First-principles data

With r2SCAN meta-GGA, we obtain for Pd6Au5Bi (Immm) a states at the Fermi level per eV per atom of its element (Pd 4d) of 0.26, a states at the Fermi level per eV per atom of its element (Au 5d) of 0.11, a states at the Fermi level per eV per atom of its element (Bi 6s) of 0.11 and a states at the Fermi level per eV per atom of its element (Bi 6p) of 0.38.

Calculations on MnAuAsO (P4/nmm) with r2SCAN meta-GGA yield a states at the Fermi level per eV per atom of its element (Mn 3d) of 0.24, a states at the Fermi level per eV per atom of its element (Au 5d) of 0.27, a states at the Fermi level per eV per atom of its element (As 4s) of 0.019, a states at the Fermi level per eV per atom of its element (As 4p) of 0.85 and a states at the Fermi level per eV per atom of its element (O 2p) of 0.13.

Calculations on Zn2InGa6 (P4/mmm) with r2SCAN meta-GGA yield a states at the Fermi level per eV per atom of its element (Zn 3d) of 0.011, a states at the Fermi level per eV per atom of its element (In 5s) of 0.12, a states at the Fermi level per eV per atom of its element (In 5p) of 0.42, a states at the Fermi level per eV per atom of its element (Ga 4s) of 0.12 and a states at the Fermi level per eV per atom of its element (Ga 4p) of 0.29.

Calculations on Y2Pt8B (Amm2) with r2SCAN meta-GGA yield a states at the Fermi level per eV per atom of its element (Y 4d) of 0.24, a states at the Fermi level per eV per atom of its element (Pt 5d) of 0.35 and a states at the Fermi level per eV per atom of its element (B 2p) of 0.23.

With r2SCAN meta-GGA, we obtain for orthorhombic DyPdAl a states at the Fermi level per eV per atom of its element (Dy 5d) of 0.54, a states at the Fermi level per eV per atom of its element (Pd 4d) of 0.12 and a states at the Fermi level per eV per atom of its element (Al 3p) of 0.40.

Calculations on La2In8Sn (P4/mmm) with r2SCAN meta-GGA yield a states at the Fermi level per eV per atom of its element (La 5d) of 0.66, a states at the Fermi level per eV per atom of its element (La 4f) of 0.11, a states at the Fermi level per eV per atom of its element (In 5s) of 0.080, a states at the Fermi level per eV per atom of its element (In 5p) of 0.32, a states at the Fermi level per eV per atom of its element (Sn 5s) of 0.20 and a states at the Fermi level per eV per atom of its element (Sn 5p) of 0.22.

With r2SCAN meta-GGA, we obtain for Sc2Zn2Al (P4/mbm) a states at the Fermi level per eV per atom of its element (Sc 3d) of 1.04, a states at the Fermi level per eV per atom of its element (Zn 3d) of 0.017 and a states at the Fermi level per eV per atom of its element (Al 3p) of 0.41.

With r2SCAN meta-GGA, we obtain for SrPb2PtO6 (P21/c) a states at the Fermi level per eV per atom of its element (Sr 4d) of 0.026, a states at the Fermi level per eV per atom of its element (Pb 6s) of 0.19, a states at the Fermi level per eV per atom of its element (Pb 6p) of 0.058, a states at the Fermi level per eV per atom of its element (Pt 5d) of 0.30 and a states at the Fermi level per eV per atom of its element (O 2p) of 0.19.

Calculations on MgGa2Al (P4/mmm) with r2SCAN meta-GGA yield a states at the Fermi level per eV per atom of its element (Ga 4s) of 0.12, a states at the Fermi level per eV per atom of its element (Ga 4p) of 0.29 and a states at the Fermi level per eV per atom of its element (Al 3p) of 0.25.

Calculations on CaY2Se3 (Immm) with r2SCAN meta-GGA yield a states at the Fermi level per eV per atom of its element (Ca 3d) of 0.24, a states at the Fermi level per eV per atom of its element (Y 4d) of 0.85 and a states at the Fermi level per eV per atom of its element (Se 4p) of 0.065.

With r2SCAN meta-GGA, we obtain for PtCuGa (P3m1) a states at the Fermi level per eV per atom of its element (Pt 5d) of 0.26, a states at the Fermi level per eV per atom of its element (Cu 3d) of 0.077, a states at the Fermi level per eV per atom of its element (Ga 4s) of 0.070 and a states at the Fermi level per eV per atom of its element (Ga 4p) of 0.25.

With r2SCAN meta-GGA, we obtain for Mg2Cu2Zn (C2/c) a states at the Fermi level per eV per atom of its element (Cu 3d) of 0.054 and a states at the Fermi level per eV per atom of its element (Zn 3d) of 0.006.

With r2SCAN meta-GGA, we obtain for Ca3Au2Zn9 (Immm) a states at the Fermi level per eV per atom of its element (Ca 3d) of 0.52, a states at the Fermi level per eV per atom of its element (Au 5d) of 0.060 and a states at the Fermi level per eV per atom of its element (Zn 3d) of 0.006.

Calculations on Pd6Ge2As (P-62m) with r2SCAN meta-GGA yield a states at the Fermi level per eV per atom of its element (Pd 4d) of 0.12, a states at the Fermi level per eV per atom of its element (Ge 4s) of 0.055, a states at the Fermi level per eV per atom of its element (Ge 4p) of 0.23, a states at the Fermi level per eV per atom of its element (As 4s) of 0.033 and a states at the Fermi level per eV per atom of its element (As 4p) of 0.20.

Calculations on Ca3Rh2Zn (R-3c) with r2SCAN meta-GGA yield a states at the Fermi level per eV per atom of its element (Ca 3d) of 0.24, a states at the Fermi level per eV per atom of its element (Rh 4d) of 0.32 and a states at the Fermi level per eV per atom of its element (Zn 3d) of 0.009.

With r2SCAN meta-GGA, we obtain for Mg3Pt3Ga2 (P63/mcm) a states at the Fermi level per eV per atom of its element (Pt 5d) of 0.18, a states at the Fermi level per eV per atom of its element (Ga 4s) of 0.073 and a states at the Fermi level per eV per atom of its element (Ga 4p) of 0.31.

Calculations on Y4NiTe3 (Cmmm) with r2SCAN+rVV10 yield a states at the Fermi level per eV per atom of its element (Y 4d) of 0.68, a states at the Fermi level per eV per atom of its element (Ni 3d) of 0.36, a states at the Fermi level per eV per atom of its element (Te 5s) of 0.005 and a states at the Fermi level per eV per atom of its element (Te 5p) of 0.052.

With r2SCAN meta-GGA, we obtain for ZrAs (R3m) a states at the Fermi level per eV per atom of its element (Zr 4d) of 0.42, a states at the Fermi level per eV per atom of its element (As 4s) of 0.003 and a states at the Fermi level per eV per atom of its element (As 4p) of 0.026.

With r2SCAN meta-GGA, we obtain for Mg2CuAgAs2 (Pm) a states at the Fermi level per eV per atom of its element (Cu 3d) of 0.015, a states at the Fermi level per eV per atom of its element (Ag 4d) of 0.010, a states at the Fermi level per eV per atom of its element (As 4s) of 0.004 and a states at the Fermi level per eV per atom of its element (As 4p) of 0.038.

Calculations on La2Pd4AuGa3 (P-4m2) with r2SCAN meta-GGA yield a states at the Fermi level per eV per atom of its element (La 5d) of 0.77, a states at the Fermi level per eV per atom of its element (La 4f) of 0.10, a states at the Fermi level per eV per atom of its element (Pd 4d) of 0.32, a states at the Fermi level per eV per atom of its element (Au 5d) of 0.083, a states at the Fermi level per eV per atom of its element (Ga 4s) of 0.068 and a states at the Fermi level per eV per atom of its element (Ga 4p) of 0.64.

With r2SCAN meta-GGA, we obtain for Zr2Ir2Zn (Immm) a states at the Fermi level per eV per atom of its element (Zr 4d) of 1.26, a states at the Fermi level per eV per atom of its element (Ir 5d) of 0.43 and a states at the Fermi level per eV per atom of its element (Zn 3d) of 0.020.

Calculations on VNi6Cu (P-6m2) with r2SCAN meta-GGA yield a states at the Fermi level per eV per atom of its element (V 3d) of 0.57, a states at the Fermi level per eV per atom of its element (Ni 3d) of 0.81 and a states at the Fermi level per eV per atom of its element (Cu 3d) of 0.23.

With r2SCAN meta-GGA, we obtain for Ba2Mg4AlGe3 (P-4m2) a states at the Fermi level per eV per atom of its element (Ba 5d) of 0.34, a states at the Fermi level per eV per atom of its element (Al 3p) of 0.63, a states at the Fermi level per eV per atom of its element (Ge 4s) of 0.023 and a states at the Fermi level per eV per atom of its element (Ge 4p) of 0.54.

With r2SCAN meta-GGA, we obtain for Ni2RuAl3 (P4/mmm) a states at the Fermi level per eV per atom of its element (Ni 3d) of 0.36, a states at the Fermi level per eV per atom of its element (Ru 4d) of 0.41 and a states at the Fermi level per eV per atom of its element (Al 3p) of 0.19.